Within HISS, Mn3ReGa4Si4 (I4mm, tetragonal) is found to have a ΔE_mix vs. P4/nmm ReGaSi and P4/nmm MnGaSi of 12.15 meV per atom.